Calculated properties

| Compound | Space group | System | Functional | Seebeck coefficient at 600 K and a carrier concentration of 1e+18 cm⁻³ [uV/K] | Seebeck coefficient at 600 K and a carrier concentration of 1e+19 cm⁻³ [uV/K] | Seebeck coefficient at 600 K and a carrier concentration of 1e+20 cm⁻³ [uV/K] | Seebeck coefficient at 600 K and a carrier concentration of 1e+21 cm⁻³ [uV/K] |
|---|---|---|---|---|---|---|---|
| Nd2Pt2O7 | No. 227 | holes | HSE | 771 | 572 | 374 | 178 |